Simulation summary

Crystal  Symmetry  Case  Theory  Remark  Effective mass of electrons [m_e]
Tl2K2SeS  P21/c  2 + 2 superlattice  r2SCAN  -  0.55
nowackiite (Cu6Zn3As4S12)  -  -  r2SCAN  -  0.75
K3AgPu2O9  P-3m1  -  r2SCAN  -  4.50
MgIn2GeN4  I-42m  -  PBEsol  -  0.11
In2Te2S3  C2/m  -  r²SCAN+D3(BJ)  -  0.17
Cd2PbS3  P6_3mc  -  r2SCAN  doubtful: two programs disagree under PBEsol  0.61
Tl2IF5  P-1  -  r²SCAN+rVV10  -  0.78
C11H19Cl2NO3RuS2  P-1  -  r²SCAN+rVV10  -  11.00
Mg2HgZnTe4  R3m  -  r2SCAN  -  0.11
C16H10ZnN4S4  C2  +2% biaxial strain in the (010) plane, other dimensions held  r²SCAN+D3(BJ)  doubtful  2.63
BaTe3O8  C2/c  -  r2SCAN  -  0.75
Cs4H4Se3S  Cm  -  PBEsol  -  0.35
Na2ZnGeS4  I-4  -  r2SCAN  -  0.38
Li2CuHfO4  I-4m2  -  r2SCAN  -  3.00
SrLuIO6  P-31c  -  r2SCAN  -  0.68
C5RuSe5  C2/c  under 2 GPa  HSE06  -  3.77